DFT results

- double perovskite strontium aluminum tantalate, mercury at the aluminum position, 1 in 4: DFT-r2SCAN a-axis lattice constant 7.915 Å, mean distance between the dopant and its 6 nearest neighbours 2.142 Å, relative change in volume per atom 4.740 %
- Rh₇Mg₄As₆ in #229, zinc at the magnesium position, 1 in 8: DFT-r2SCAN a-axis lattice constant 8.076 Å, mean distance between the dopant and its 12 nearest neighbours 2.860 Å, relative change in volume per atom -0.327 %